Calculated properties

With r2SCAN, we obtain for a (01-12) slab of skutterudite Co2Ge3S3 (terminated by half a layer of S, with Ge beneath) a work function of 4.73 eV.

With r2SCAN+SOC, we obtain for tetragonal Zr4FeRh (space group P4/mcc) a Fe orbital moment for magnetization along the c axis of 0.024 μ_B.